{"compound": "SrCa3Ru4O12", "space_group": "Pm", "method": "r²SCAN", "average Bader volume of Sr [Å³]": 14.6, "average Bader volume of Ca [Å³]": 11.3, "average Bader volume of Ru [Å³]": 10.6, "average Bader volume of O [Å³]": 11.7}
{"compound": "GaSiAsS", "space_group": "P3m1", "method": "r2SCAN+rVV10", "average Bader volume of Ga [Å³]": 15.0, "average Bader volume of Si [Å³]": 15.9, "average Bader volume of As [Å³]": 30.4, "average Bader volume of S [Å³]": 28.4}
{"compound": "Na3Cd2PaS6", "space_group": "C2/m", "method": "r²SCAN", "average Bader volume of Na [Å³]": 9.2, "average Bader volume of Cd [Å³]": 16.7, "average Bader volume of Pa [Å³]": 18.4, "average Bader volume of S [Å³]": 30.4}
{"compound": "Ba3Ag4As4", "space_group": "Immm", "method": "r2SCAN+rVV10", "average Bader volume of Ba [Å³]": 25.5, "average Bader volume of Ag [Å³]": 20.9, "average Bader volume of As [Å³]": 27.1}